First-principles data

C15 HfFe2 [Fd-3m] by r2SCAN => conventional cell volume (24 atoms) 347.8 Å³
HgZn₂S₂Te [Imm2] by r2SCAN => conventional cell volume (Z = 2) 292.0 Å³